crystal  space group  case  method  θD from elastic constants [K]
SnSi5  P2/c  -  PET-OMat-S (machine-learned potential)  458.8
NbMoCN  P-3m1  2 + 2 superlattice  PET-OMat-S (machine-learned potential)  739.6